First-principles data

Formula	Symmetry	Functional	Result
PON	I212121	optB86b-vdW	cell volume V 147.5 Å³; number of formula units Z 4
galena (lead sulfide)	-	GGA-PBE	cell volume V 216.8 Å³; number of formula units Z 4; volume per atom 27.10 Å³
ordered Mg0.75Zn0.25S	#186	r2SCANh	cell volume V 350.1 Å³; number of atoms in the cell 16
LiBe2BS4	#121	r²SCAN	cell volume V 233.0 Å³; number of atoms in the cell 16
ZnCd2Te3	P3m1	DFT-LDA	cell volume V (12 atoms) 366.8 Å³
Ba3PbO	#194	r²SCAN	cell volume V (10 atoms) 335.6 Å³; volume per atom 33.56 Å³
NiUO4	I41md	r2SCAN+U	cell volume V (Z = 4) 307.7 Å³; volume per atom 12.82 Å³
hexagonal rhenium diboride	-	PET-OMat (a learned potential that was trained on PBE), at its own relaxed structure and not DFT's	cell volume V 55.02 Å³; number of atoms in the cell 6; volume per atom 9.170 Å³
Cs6Ca5In4Cl20	#1	r2SCAN+rVV10	cell volume V (35 atoms) 1175 Å³; volume per atom 33.57 Å³
ScTiPt	P-62m	r2SCAN+D3(BJ)	cell volume V 164.0 Å³; number of atoms in the cell 9
HfSn3S8	#164	rVV10	cell volume V (12 atoms) 282.2 Å³; volume per atom 23.51 Å³
γ-HAlO2	#36	r2SCAN+rVV10	cell volume V (Z = 4) 126.7 Å³
MgZnAg4Si2S8	#38	r²SCAN	cell volume V 677.2 Å³; number of formula units Z 2
Rb2CaH2Cl2	#123	SevenNet-l3i5+D3(BJ) (machine-learned potential)	cell volume V (Z = 1) 201.3 Å³
K2NaTiF6	#71	r2SCAN+U	cell volume V 292.4 Å³; number of formula units Z 2
Ga2AlSb2As	C2221	PET-MAD-S 1.6 (machine-learned potential)	cell volume V (Z = 4) 644.1 Å³; volume per atom 26.84 Å³